CaPd<sub>5</sub>Si<sub>2</sub> (No. 71) by r²SCAN → Ca 3d partial density of states at the Fermi level per eV per Ca atom 0.27, Pd 4d partial density of states at the Fermi level per eV per Pd atom 0.24, Si 3p partial density of states at the Fermi level per eV per Si atom 0.48
LiUVO<sub>6</sub> (No. 2) by r²SCAN → energy offset between the first and second valence bands 0.01 eV
beta-gallium oxide (No. 12), substitutional sulfur on the oxygen site next to substitutional indium on the gallium site by HSE06 (remark: In_Ga–S_O(+4) may not be converged; shallow levels aren't counted) → most positive stable charge state 4 e
ScTiZn<sub>2</sub> (No. 225) by r²SCAN → color coordinate L* 72, color coordinate a* 6, colour coordinate b* -5, CIELAB chroma 8
ordered Ga<sub>1.5</sub>Al<sub>0.5</sub>O<sub>3</sub> (No. 2), vacancy on the aluminum sublattice, growth conditions giving the lowest defect formation energy by r2SCAN with HSE06 band edges → defect formation enthalpy with the Fermi energy at midgap 5.08 eV
Na5MnS4 (Pmmn) by r²SCAN → Mn 3d PDOS per atom integrated over occupied states 5.3, manganese 3d band centre (filled states only, valence band top at zero) -2.80 eV, S 3p PDOS per atom integrated over occupied states 5.2, sulfur 3p band centre (filled states only, valence band top at zero) -1.96 eV
Pt4GaGe (P4/mmm) by r²SCAN → ρλ along the worst axis 18.0 ×10⁻¹⁶ Ω m²
LaMgPt<sub>2</sub>P<sub>2</sub> (No. 164) by r²SCAN → electric field gradient (EFG) V<sub>zz</sub> at lanthanum nuclei -0.62 ×10²¹ V/m², electric field gradient asymmetry η at the lanthanum nucleus 0.00, magnitude of the La quadrupole coupling constant 3.08 MHz, maximum lanthanum nuclear quadrupole resonance (NQR) frequency 0.661 MHz, electric field gradient (EFG) V<sub>zz</sub> at magnesium nuclei 0.09 ×10²¹ V/m², electric field gradient asymmetry η at the magnesium nucleus 0.00
Pd2AuBi4 (R-3m) by r2SCAN+rVV10 → formation energy -0.18 eV per atom
NaNbO<sub>2</sub>F<sub>2</sub> (No. 14), (10-1) facet, top layer half a layer of F, then half a layer of F and O by r²SCAN → surface energy σ 0.57 J m-2
Pr<sub>2</sub>Pd<sub>2</sub>In (No. 127), (100) facet, top layer In, then Pd by r²SCAN → WF 3.98 eV
Y5ScAl3 (P-62m) by r²SCAN → ρ 4.08 g/cc